Simulation summary

Co4Pd2Pt (Cmmm, orthorhombic) by r2SCAN -> N(EF) with SOC 0.76 per eV per atom